Computed values

Within r2SCAN+rVV10, CdSb2 (space group I4122) is found to have a unit cell volume (Z = 4) of 377.3 Å³.
Within r2SCAN+rVV10, Tl₃WO₃F₃ (space group R3) is found to have a unit cell volume (hexagonal axes, 30 atoms) of 534.3 Å³.